LuAgSSe (C2/m) by PET-OMat-S+D3(BJ) (machine-learned potential) (remark: without LO-TO splitting) → highest optical phonon frequency at Γ 264 1/cm